dhcp palladium (space group P6_3/mmc) / TM / unit cell volume (4 atoms) 58.96 Å³
tetragonal titanium sulfide (Ti4S5) (space group I4/m) / MACE-MPA-0 (machine-learned potential) / unit-cell volume 285.1 Å³ / number of formula units Z 2
NbRuMo4 (space group Cmmm) / MS-B86bl / cell volume V 187.2 Å³ / number of atoms in the cell 12 / volume per atom 15.60 Å³
monoclinic CrVO(PO4) (space group C2/c) / r2SCAN+U / unit cell volume 351.7 Å³ / number of atoms in the cell 32
tetragonal zirconium tantalum carbide (ZrTa5C2) (space group P4mm) / r²SCAN / unit cell volume 122.6 Å³ / number of atoms in the cell 8
hexagonal cobalt boride (Co6B) (space group P6_3/mmc) / r²SCAN / cell volume V 138.9 Å³ / number of formula units Z 2
PtGeO4 (space group I41md) / r²SCAN / volume of the unit cell 242.6 Å³ / number of atoms in the cell 24 / volume per atom 10.11 Å³
tetragonal iron monotelluride (space group P4/nmm) / AM05 / cell volume V (4 atoms) 87.28 Å³ / volume per atom 21.82 Å³
FeAl (space group P4/mmm) / r²SCAN / volume of the unit cell (Z = 1) 25.56 Å³
rock-salt silver(I) bromide / GGA-PBEsol / volume of the unit cell 183.5 Å³ / number of atoms in the cell 8
trigonal MnCl (manganese monochloride) (space group P-3m1) / r2SCAN+U+rVV10 / cell volume V 86.72 Å³ / number of formula units Z 2
TiSn2S3Se3 (space group R3) / HSE06+D3 / cell volume V (hexagonal axes, Z = 3) 650.7 Å³ / volume per atom 24.10 Å³
orthorhombic ZrTiNbAu intermetallic (space group Cmm2) / r²SCAN / volume of the unit cell (8 atoms) 148.1 Å³
monoclinic Sr2CmTaO6 (space group Pc) / r²SCAN / volume of the unit cell 294.0 Å³ / number of atoms in the cell 20 / volume per atom 14.70 Å³
TiP2O7 (space group Fdd2) / r2SCAN+rVV10 / unit cell volume (Z = 8) 1008 Å³
DyMgNi4 (space group F-43m) / r²SCAN / unit-cell volume (24 atoms) 332.2 Å³